{"compound": "La2Hf2O7", "space_group": "Cmc21", "method": "r²SCAN", "spontaneous polarization [μC cm⁻²]": 10.7, "barrier height for polarisation switching, upper bound [meV atom⁻¹]": 27.2, "upper bound on the polar well depth [meV atom⁻¹]": 27.2, "upper bound on the ideal switching field [MV/cm]": 43.4, "energy of the nonpolar reference structure relative to the polar phase [meV atom⁻¹]": 27.2}
{"compound": "Na2O7W2", "space_group": "Cmc2_1", "method": "r²SCAN", "spontaneous polarization [μC cm⁻²]": 23.3, "barrier height for polarisation switching, upper bound [meV atom⁻¹]": 5.9, "upper bound on the polar well depth [meV atom⁻¹]": 5.9, "upper bound on the ideal switching field [MV/cm]": 5.0, "energy of the nonpolar reference structure relative to the polar phase [meV atom⁻¹]": 5.9}
{"compound": "WO2Cl2", "space_group": "Pmc21", "method": "r²SCAN+rVV10", "spontaneous polarization [μC cm⁻²]": 22.8, "barrier height for polarisation switching, upper bound [meV atom⁻¹]": 5.0, "upper bound on the polar well depth [meV atom⁻¹]": 5.0, "upper bound on the ideal switching field [MV/cm]": 2.3, "energy of the nonpolar reference structure relative to the polar phase [meV atom⁻¹]": 5.0}
{"compound": "Ca3O12SrTi4", "space_group": "Pm", "method": "r²SCAN", "spontaneous polarization [μC cm⁻²]": 14.5, "barrier height for polarisation switching, upper bound [meV atom⁻¹]": 16.0, "upper bound on the polar well depth [meV atom⁻¹]": 16.0, "upper bound on the ideal switching field [MV/cm]": 24.0, "energy of the nonpolar reference structure relative to the polar phase [meV atom⁻¹]": 16.0}
{"compound": "Zn(N3)2", "space_group": "C2", "method": "r²SCAN", "spontaneous polarization [μC cm⁻²]": 42.2, "barrier height for polarisation switching, upper bound [meV atom⁻¹]": 55.4, "upper bound on the polar well depth [meV atom⁻¹]": 55.4, "upper bound on the ideal switching field [MV/cm]": 30.2, "energy of the nonpolar reference structure relative to the polar phase [meV atom⁻¹]": 55.4}
{"compound": "α′-Ga2S3", "space_group": "Cc", "method": "r²SCAN", "spontaneous polarization [μC cm⁻²]": 62.8, "barrier height for polarisation switching, upper bound [meV atom⁻¹]": 121, "upper bound on the polar well depth [meV atom⁻¹]": 29.1, "upper bound on the ideal switching field [MV/cm]": 53.1, "energy of the nonpolar reference structure relative to the polar phase [meV atom⁻¹]": 29.1}